Computed values

LDA run on ordered Ga0.6Al0.4P0.4As0.6 (#5) finished: bulk modulus B_0 = 80 GPa
r²SCAN run on Al5Na17O16 (#8) finished: bulk modulus B_0 = 66 GPa
PBEsol run on Al3Ga2N6Sc (#156) finished: bulk modulus B_0 = 184 GPa
r²SCAN run on Mo4N3 (#44) finished: bulk modulus B_0 = 356 GPa
PBEsol run on CMoTa (#164) finished: bulk modulus B_0 = 281 GPa
r²SCAN run on Fe5Pd7 (#12) finished: bulk modulus B_0 = 176 GPa
r²SCAN run on Fe3ScTi2 (#123) finished: bulk modulus B_0 = 90 GPa
r²SCAN run on InPd7 (#225) finished: bulk modulus B_0 = 174 GPa